DFT results

With DFT (r2SCAN), we obtain for Mo<sub>5</sub>Ta<sub>2</sub>Ti (#139) (+1.6% uniaxial strain along [110], other dimensions held) a calculated band gap of 0.0 eV.